Compound & Symmetry & Method & Result \\
\hline
Eu$_2$Co$_3$RuSi$_4$ & C222, #21 & SevenNet-l3i5 (machine-learned potential) & volume of the unit cell (Z = 2) 320.8 Å³; volume per atom 16.04 Å³ \\
Mg$_2$Sc$_6$N & Fm$\bar{3}$m, #225 & HISS & volume of the unit cell 763.3 Å³; number of formula units Z 4; volume per atom 21.20 Å³ \\
V$_4$WC$_4$N & R$\bar{3}$m, #166 & r2SCAN+rVV10 & volume of the unit cell (hexagonal axes) 274.0 Å³; number of atoms in the cell 30 \\
Nb$_2$WMoSe$_8$ & Imm2, #44 & GFN1-xTB (tight binding) & volume of the unit cell 444.6 Å³; number of formula units Z 2 \\